First-principles data

When Cs3Bi2Cu3S6 (P2_1/c, monoclinic) is calculated with r2SCANh, the net magnetic moment is 0.00 μB/formula unit.
When Sm2S2IBr (Pc) is calculated with DFT-PBE (remark: 4f moments left out), the net magnetic moment is 0.00 μB/formula unit.
When Ba2La2CoTe2O12 (R-3, rhombohedral) is calculated with OFR2 (remark: other calculations of this phase find no net moment), the net magnetic moment is 3.00 μB/formula unit.
We ran DFT-r2SCAN on ScSbTe3 (R3m, rhombohedral) and found that its net magnetic moment is 0.00 μB/formula unit.
We ran DFT-r2SCAN on Na3SF (Im-3, cubic) and found that its net magnetic moment is 0.00 μB/formula unit.
We ran DFT-r2SCAN on Ba2LaTaO6 (Cmc21) and found that its net magnetic moment is 0.00 μB/formula unit.
When Ac3NS3 (C2/m) is calculated with DFT-r2SCAN, the net magnetic moment is 0.00 μB/formula unit.
When LaVO4 (Cmcm) is calculated with DFT-r2SCAN, the net magnetic moment is 0.00 μB/formula unit.